Calculated properties

Crystal & Symmetry & Theory & Result \\
\hline
orthorhombic FePt$_5$ & #65 & HISS & conventional cell volume 177.2 Å³; number of atoms in the cell 12 \\
hexagonal KHgSb & #194 & rVV10 & cell volume 208.3 Å³; number of formula units Z 2 \\
MgSe2 & C2/m & DFT-LDA & cell volume V 142.8 Å³; number of atoms in the cell 6 \\
rhombohedral Mg$_2$BiSbO$_6$ & #148 & DFT-LDA & volume of the unit cell (hexagonal axes) 394.9 Å³; number of atoms in the cell 30 \\
rhombohedral CoFe & #166 & GGA-PBEsol & cell volume (hexagonal axes, 6 atoms) 64.45 Å³ \\
Pt3Al & Pm-3m & GGA-PBE & unit cell volume (Z = 1) 60.25 Å³ \\
MoO3 & P21 & r2SCAN meta-GGA & cell volume 583.2 Å³; number of formula units Z 10 \\
monoclinic Rh$_6$Ir$_4$Ge & #12 & r2SCAN meta-GGA & unit cell volume 306.9 Å³; number of formula units Z 2; volume per atom 13.95 Å³ \\